DFT results

compound; space group; method; result
MgTiCoNi; F-43m; r2SCAN; "energy above hull (E_hull) 78 meV atom⁻¹; cohesive energy of the solid 4.16 eV/atom; total DOS at the Fermi energy 0.42 per eV per atom; unrenormalised electronic heat capacity coefficient 3.92 mJ/(mol K²); calculated density 5.90 g/cm^3"
Ca₃Pd₂Sb₄; C2/m, #12; r2SCAN+rVV10; "energy above hull (E_hull) 55 meV atom⁻¹; cohesive energy of the solid 3.84 eV/atom; total DOS at the Fermi energy 0.42 per eV per atom; unrenormalised electronic heat capacity coefficient 8.82 mJ/(mol K²); calculated density 6.09 g/cm^3; ΔHf (incl. SOC) -0.872 eV/atom"
Ba₂Hg₃Sb₂; C2/m, #12; r2SCAN+rVV10; "energy above hull (E_hull) 6 meV atom⁻¹; cohesive energy of the solid 2.50 eV/atom; total DOS at the Fermi energy 0.05 per eV per atom; unrenormalised electronic heat capacity coefficient 0.77 mJ/(mol K²); calculated density 8.46 g/cm^3; ΔHf (incl. SOC) -0.763 eV/atom"
BaRh₂Ge₂; Fddd, #70; r2SCAN; "energy above hull (E_hull) 51 meV atom⁻¹; cohesive energy of the solid 4.91 eV/atom; total DOS at the Fermi energy 0.56 per eV per atom; unrenormalised electronic heat capacity coefficient 6.55 mJ/(mol K²); calculated density 7.43 g/cm^3"
Ca2Rh3Si; P63/mmc; r2SCAN; "energy above hull (E_hull) 68 meV atom⁻¹; cohesive energy of the solid 4.86 eV/atom; total DOS at the Fermi energy 0.66 per eV per atom; unrenormalised electronic heat capacity coefficient 9.36 mJ/(mol K²); calculated density 6.75 g/cm^3"
CaAu₃Ge; I4mm, #107; r2SCAN; "energy above hull (E_hull) 50 meV atom⁻¹; cohesive energy of the solid 3.72 eV/atom; total DOS at the Fermi energy 0.36 per eV per atom; unrenormalised electronic heat capacity coefficient 4.30 mJ/(mol K²); calculated density 11.04 g/cm^3; ΔHf (incl. SOC) -0.479 eV/atom"
Sc3Hf3TaN8; R-3m; r2SCAN; "energy above hull (E_hull) 44 meV atom⁻¹; cohesive energy of the solid 7.08 eV/atom; total DOS at the Fermi energy 0.14 per eV per atom; unrenormalised electronic heat capacity coefficient 5.1 mJ/(mol K²); calculated density 8.88 g/cm^3; ΔHf (incl. SOC) -1.917 eV/atom"
Sc₅In; Cmmm, #65; r2SCAN; "energy above hull (E_hull) 43 meV atom⁻¹; cohesive energy of the solid 3.97 eV/atom; total DOS at the Fermi energy 0.56 per eV per atom; unrenormalised electronic heat capacity coefficient 7.98 mJ/(mol K²); calculated density 3.94 g/cm^3"
Sr₅Au₂In; I4/mcm, #140; r2SCAN; "energy above hull (E_hull) 0.0 meV atom⁻¹; cohesive energy of the solid 2.89 eV/atom; total DOS at the Fermi energy 0.62 per eV per atom; unrenormalised electronic heat capacity coefficient 11.60 mJ/(mol K²); calculated density 5.58 g/cm^3; ΔHf (incl. SOC) -0.617 eV/atom"
CaCu₃Ir₄O₁₂; Im3̄, #204; r2SCAN; "energy above hull (E_hull) 61 meV atom⁻¹; cohesive energy of the solid 4.89 eV/atom; total DOS at the Fermi energy 0.34 per eV per atom; unrenormalised electronic heat capacity coefficient 16.0 mJ/(mol K²); calculated density 9.54 g/cm^3; ΔHf (incl. SOC) -1.095 eV/atom"
La₃YSb₄; Cmmm, #65; r2SCAN+rVV10; "energy above hull (E_hull) 12 meV atom⁻¹; cohesive energy of the solid 5.01 eV/atom; total DOS at the Fermi energy 0.09 per eV per atom; unrenormalised electronic heat capacity coefficient 1.68 mJ/(mol K²); calculated density 6.15 g/cm^3; ΔHf (incl. SOC) -1.483 eV/atom"
Y₂Pd₃Ga₄; Cmce, #64; r2SCAN; "energy above hull (E_hull) 51 meV atom⁻¹; cohesive energy of the solid 4.35 eV/atom; total DOS at the Fermi energy 0.48 per eV per atom; unrenormalised electronic heat capacity coefficient 10.08 mJ/(mol K²); calculated density 7.95 g/cm^3"